At the PET-OMat-S (machine-learned potential) level, Zr2AuAl2 (P4/mbm, No. 127) shows a volume of the conventional unit cell (Z = 2) of 189.7 Å³.

At the r2SCAN level, Au2GaAlO4 (P-3m1, No. 164) shows a volume of the conventional unit cell of 92.56 Å³, a number of formula units Z of 1 and a volume per atom of 11.57 Å³.

At the AM05 level, HfRu3B (Pm-3m, No. 221) shows a volume of the conventional unit cell (Z = 1) of 66.99 Å³.

At the r²SCAN+rVV10 level, BaSrHfS4 (I4mm, No. 107) shows a volume of the conventional unit cell of 369.7 Å³, a number of formula units Z of 2 and a volume per atom of 26.41 Å³.

At the revPBE level, AlIn2GaN4 (Pm, No. 6) shows a volume of the conventional unit cell of 110.7 Å³, a number of formula units Z of 1 and a volume per atom of 13.83 Å³.

At the r²SCAN+rVV10 level, C7H6N2S (P21/m, No. 11) shows a volume of the conventional unit cell (32 atoms) of 329.3 Å³.

According to LAK, InAl3P3As (P3m1) has a volume of the conventional unit cell (8 atoms) of 183.0 Å³.

According to PBE, LaCoC2 (Amm2, No. 38) has a volume of the conventional unit cell (Z = 2) of 109.8 Å³.

At the r²SCAN+D3(BJ) level, dibismuth tritelluride (C2/m, No. 12) shows a volume of the conventional unit cell of 356.4 Å³ and a number of atoms in the cell of 10.

According to optB86b-vdW, cubic SrF2 (Fm-3m) has a volume of the conventional unit cell of 195.2 Å³ and a number of formula units Z of 4.

According to r²SCAN+rVV10, ZrSiSb (P4/nmm, No. 129) has a volume of the conventional unit cell of 121.2 Å³ and a number of formula units Z of 2.

According to SevenNet-0 (machine-learned potential), InAl3AsSb3 (Cm) has a volume of the conventional unit cell (16 atoms) of 474.4 Å³.

According to r2SCAN, Ti4MoCu3 (P4/mmm, No. 123) has a volume of the conventional unit cell of 118.1 Å³ and a number of atoms in the cell of 8.

At the r²SCAN+rVV10 level, Al2SnSiSe6 (P1) shows a volume of the conventional unit cell of 267.7 Å³ and a number of atoms in the cell of 10.

According to r2SCAN, Fe4Pd15Cu (P4/mmm) has a volume of the conventional unit cell of 286.8 Å³ and a number of formula units Z of 1.

According to r2SCAN, Ba4Ag (Pm-3m) has a volume of the conventional unit cell of 295.9 Å³ and a number of atoms in the cell of 5.